Computed values

At the r²SCAN+U level, Sr2FeAs2O6 (C2/m, No. 12) shows a total spin moment per formula unit of 4.00 μB.